Simulation summary

Within r2SCAN+U, NaVO(AsO₄) (No. 14) is found to have an energy above hull of 0.0 meV/atom and a density of 4.03 g/cm³.

Within r²SCAN, barium zinc orthosilicate (BaZnSiO₄) (No. 173) is found to have an energy above hull of 10 meV/atom, a cohesive energy of 5.59 eV/atom and a density of 4.70 g/cm³.

Within r2SCAN+U, MgNi₄CoO₈ (No. 2) is found to have an energy above hull of 30 meV/atom and a density of 5.31 g/cm³.

AgCdTeBr (R3m) was studied in r2SCAN+rVV10, where its energy above hull equals 112 meV/atom, its cohesive energy equals 2.56 eV/atom, its density equals 5.47 g/cm³ and its formation energy with spin-orbit coupling equals -0.434 eV/atom.

Within r2SCAN+rVV10, Rb3NaCe3S8 (R-3m) is found to have an energy above hull of 68 meV/atom, a cohesive energy of 4.56 eV/atom and a density of 3.60 g/cm³.

When CsCaCl3 (Pm-3m) is measured, the density is 2.9 g/cm³. Within r2SCAN+rVV10, cubic perovskite CsCaCl3 (Pm-3m) is found to have an energy above hull of 0.0 meV/atom, a cohesive energy of 4.08 eV/atom and a density of 3.00 g/cm³.

RbCuAu₂S₂ (No. 12) was studied in r2SCAN+rVV10, where its energy above hull equals 17 meV/atom, its cohesive energy equals 3.64 eV/atom, its density equals 6.66 g/cm³ and its formation energy with spin-orbit coupling equals -0.511 eV/atom.

Within r2SCAN+U, Li₂CdNpF₈ (No. 82) is found to have an energy above hull of 8 meV/atom and a density of 5.84 g/cm³.

Within r²SCAN, In₆Sn₈S₁₉ (No. 1) is found to have an energy above hull of 22 meV/atom, a cohesive energy of 3.52 eV/atom, a density of 4.89 g/cm³ and a formation energy with spin-orbit coupling of -0.588 eV/atom.

Within r2SCAN+rVV10, potassium trithiostannate (K₂SnS₃) (No. 2) is found to have an energy above hull of 0.0 meV/atom, a cohesive energy of 3.53 eV/atom, a density of 2.78 g/cm³ and a formation energy with spin-orbit coupling of -1.101 eV/atom.

Tl(NH3)2Br (C2/c) was studied in r2SCAN+rVV10, where its energy above hull equals 12 meV/atom, its cohesive energy equals 3.21 eV/atom, its density equals 3.93 g/cm³ and its formation energy with spin-orbit coupling equals -0.456 eV/atom.

CoPd₂Au (No. 123) was studied in r²SCAN, where its energy above hull equals 33 meV/atom, its cohesive energy equals 4.12 eV/atom, its density equals 13.22 g/cm³ and its formation energy with spin-orbit coupling equals -0.035 eV/atom.

Within r2SCAN+rVV10, Cs₃PmTm₂Te₆ (No. 12) (remark: 4f levels left out) is found to have an energy above hull of 3 meV/atom, a density of 5.89 g/cm³ and a formation energy with spin-orbit coupling of -1.633 eV/atom.

Within r²SCAN, KAc₂(IO₆)(O₂) (No. 10) is found to have an energy above hull of 34 meV/atom, a cohesive energy of 4.66 eV/atom, a density of 6.92 g/cm³ and a formation energy with spin-orbit coupling of -1.987 eV/atom.

Within r2SCAN+rVV10, C₁₂H₁₀ClFN₂O₂ (No. 2) is found to have an energy above hull of 279 meV/atom, a cohesive energy of 5.03 eV/atom and a density of 1.59 g/cm³.

NiSb2O4 (P42/mbc) was studied in r2SCAN+U, where its energy above hull equals 0.0 meV/atom, its density equals 5.75 g/cm³ and its formation energy with spin-orbit coupling equals -1.439 eV/atom.

Within r²SCAN, TbHoZn₂As₂O₂ (No. 99) (remark: 4f levels left out) is found to have an energy above hull of 0.0 meV/atom and a density of 7.73 g/cm³.

Within r2SCAN+U+rVV10, CsNpVBr₆ (No. 149) is found to have an energy above hull of 88 meV/atom, a density of 4.22 g/cm³ and a formation energy with spin-orbit coupling of -1.648 eV/atom.

Within r2SCAN+rVV10, NaAg₂SnCl₈ (No. 10) is found to have an energy above hull of 41 meV/atom, a cohesive energy of 2.88 eV/atom, a density of 3.60 g/cm³ and a formation energy with spin-orbit coupling of -1.095 eV/atom.

Within r²SCAN, PbTaNbO₆ (No. 163) is found to have an energy above hull of 31 meV/atom, a cohesive energy of 6.46 eV/atom, a density of 7.34 g/cm³ and a formation energy with spin-orbit coupling of -2.615 eV/atom.

Mg₃Ga₂Br₈ (No. 12) was studied in r2SCAN+rVV10, where its energy above hull equals 84 meV/atom, its cohesive energy equals 3.09 eV/atom and its density equals 3.71 g/cm³.

RbLiMnI₄ (No. 82) was studied in r2SCAN+U+rVV10, where its energy above hull equals 57 meV/atom, its density equals 3.79 g/cm³ and its formation energy with spin-orbit coupling equals -1.176 eV/atom.

damaraite (Pb₃O₂(OH)Cl) was studied in r2SCAN+rVV10, where its energy above hull equals 0.0 meV/atom, its cohesive energy equals 4.00 eV/atom, its density equals 7.82 g/cm³ and its formation energy with spin-orbit coupling equals -1.219 eV/atom.

Na₄PbCl₆ (No. 63) was studied in r²SCAN, where its energy above hull equals 12 meV/atom, its cohesive energy equals 3.25 eV/atom, its density equals 3.26 g/cm³ and its formation energy with spin-orbit coupling equals -1.865 eV/atom.

BaSiS3 (C2/c) was studied in r2SCAN+rVV10, where its energy above hull equals 60 meV/atom, its cohesive energy equals 4.78 eV/atom and its density equals 2.98 g/cm³.

Within r²SCAN, K2HBO2 (Cmc21) is found to have an energy above hull of 54 meV/atom, a cohesive energy of 4.35 eV/atom and a density of 2.22 g/cm³.

Within r²SCAN, VIrCuGa (No. 216) is found to have an energy above hull of 74 meV/atom, a cohesive energy of 4.97 eV/atom, a density of 11.73 g/cm³ and a formation energy with spin-orbit coupling of -0.329 eV/atom.

Within r2SCAN+rVV10, C14H22O2 (P21) is found to have an energy above hull of 96 meV/atom, a cohesive energy of 4.57 eV/atom and a density of 1.30 g/cm³.

Rb₃CuCl₅ (No. 72) was studied in r2SCAN+rVV10, where its energy above hull equals 23 meV/atom, its cohesive energy equals 3.26 eV/atom and its density equals 3.12 g/cm³.

Measurements on SrSn(PO4)2 (C2/c) find a density of 4.146 g/cm³ (single crystal, 298 K, X-ray density, single-crystal X-ray diffraction). SrSn(PO₄)₂ (No. 147) was studied in r²SCAN, where its energy above hull equals 27 meV/atom, its cohesive energy equals 5.43 eV/atom, its density equals 4.29 g/cm³ and its formation energy with spin-orbit coupling equals -2.550 eV/atom.

When TlAlF4 (tetragonal, P4/mmm) is measured, the density is 6.09 g/cm³. Within r²SCAN, thallium tetrafluoroaluminate (TlAlF₄) (No. 140) is found to have an energy above hull of 0.0 meV/atom, a cohesive energy of 4.79 eV/atom, a density of 6.19 g/cm³ and a formation energy with spin-orbit coupling of -3.226 eV/atom.

As measured, CrGeTe3 (R-3) has a density of 6.091 g/cm³ (trigonal, 293 K, calculated from X-ray cell). Within r2SCAN+rVV10, chromium germanium telluride (CrGeTe₃) (No. 148) is found to have an energy above hull of 0.0 meV/atom, a cohesive energy of 3.37 eV/atom, a density of 5.95 g/cm³ and a formation energy with spin-orbit coupling of -0.295 eV/atom.